Computed values

compound  symmetry  system  functional  workfunction [eV]
Heusler AlNbRu2  -  (100) facet, NbAl-terminated, with 2 Ru beneath  DFT-r2SCAN  4.1
ZrY4N5  I4/m  (100) facet, terminated by half a layer of ZrN, with YN beneath  DFT-r2SCAN  1.9
W4Ta  I4/m  (100) facet, 7.1 Å thick film  r2SCAN+SOC  4.4
L21 AlVNi2  -  (111) facet, Ni-terminated, with Al beneath  DFT-r2SCAN  3.9
BiPb2In  P4/mmm  (311) facet  r2SCAN+rVV10  4.0
Ga4Sr3  Immm  (010) facet, 11.8 Å thick film  DFT-r2SCAN  3.3
IrO3  P6322  (0001) facet, terminated by half a layer of O, with Ir beneath  DFT-r2SCAN  7.0
AgYMg4  Pmma  (001) facet, 15.3 Å thick film  DFT-r2SCAN  3.4